- MgAl2SiN4 [I-42m], (102) surface, ending in 2 N over MgAl2Si, from the bulk band edges: DFT-HSE06 surface IP 6.6 eV